Task: estimate the DFT (r2SCAN) result for Nb6V3Ni3C2 in Imm2.
Answer: electrons per atom (filled shells, Nb 4d) 4.2, band centre from the Fermi level (filled shells, Nb 4d) -2.49 eV, electrons per atom (filled shells, V 3d) 3.9, band centre from the Fermi level (filled shells, V 3d) -1.77 eV, electrons per atom (filled shells, Ni 3d) 8.7 and band centre from the Fermi level (filled shells, Ni 3d) -2.44 eV

Q: What does r2SCAN+rVV10 give for kesterite-type ZnCu2SiS4?
A: The lattice thermal conductivity in its best direction at 300 K by the Boltzmann equation in r2SCAN is 7.05 W/(m K).

Q: What does r2SCAN+U+rVV10 give for Rb2AgCuBr4Cl2 in I4/mmm?
A: The interband ε2 (3 eV) is 0.35 and the interband ε2 (5 eV) is 0.81.

Q: What does r2SCAN and r2SCAN+rVV10 give for Ca3Te2S in P-3m1?
A: The electronic permittivity is 5.62, the ionic permittivity is 5.88, the refractive index is 2.37, the birefringence is 0.022, the reflectance below the gap is 0.165 and the electronic polarisability is 24.9 Å³ per formula unit.

Q: What does PET-OMAD-S (machine-learned potential) give for ordered Cd0.2Zn0.8O in R3m?
A: The lowest optical phonon at the zone centre (negative if imaginary) is 39.82 cm⁻¹, the mean lattice thermal conductivity at 300 K is 10.95 W/(m K), the lattice thermal conductivity across the c axis at 300 K is 13.44 W/(m K) and the mean lattice thermal conductivity at 300 K with a single isotope of each element is 11.61 W/(m K).

Task: estimate the DFT (r2SCAN) result for Pt2Ba3O9 in R-3c (at 300 kelvin) (remark: metallic, and in good metals electrons carry most of the heat; the lattice part leaves out scattering by electrons, so may be too high).
Answer: lattice thermal conductivity (a) 2.2 W/(m K), lattice thermal conductivity (b) 2.2 W/(m K) and lattice thermal conductivity (c) 2.1 W/(m K)

Task: estimate the DFT (r2SCAN) result for AuPtCaGe2 in P4/nmm.
Answer: volume 19.6 Å³/atom

Q: What does hybrid DFT (HSE06) give for ZrGa2O5 in Cmcm?
A: The calculated band gap is 5.24 eV.

Task: estimate the perturbation theory (r2SCAN) result for ordered In0.125Ga0.875N in Cm.
Answer: electronic permittivity, as AMSET was given it 5.7

Task: estimate the hybrid DFT (HSE06) result for GdEu3O4Cl4 in Pmm2.
Answer: calculated least direct gap 2.61 eV

Q: What does DFT (r2SCAN) give for Cr2GaSe4 in Fd-3m?
A: The states at the Fermi level per eV per atom of its element (Ga 4s) is 0.10, the states at the Fermi level per eV per atom of its element (Ga 4p) is 0.14, the states at the Fermi level per eV per atom of its element (Cr 3d) is 0.50 and the states at the Fermi level per eV per atom of its element (Se 4p) is 0.13.

Task: estimate the hybrid DFT (HSE06) result for a (11-20)-oriented surface of Ta3HfC2As2 in P3m1 (5.0-Å-thick slab).
Answer: work function 4.24 eV

Q: What does DFT (r2SCAN) give for CoYB2 in Pnma?
A: The volume is 11.5 Å³/atom.

Q: What does DFT (r2SCAN) give for Pt5Ca2Si3 in Ibam?
A: The resistivity times mean free path along worst axis is 24.3 ×10⁻¹⁶ Ω m².

Task: estimate the DFT (r2SCAN) result for ScRuIrAl in F-43m.
Answer: states at the Fermi level 0.63 per eV per atom

Task: estimate the r2SCAN+rVV10 result for CdAuRb2O in P21/m.
Answer: width of hyperbolic range 1.79 eV and mean interband ε2 from 800 to 2500 nm 1.8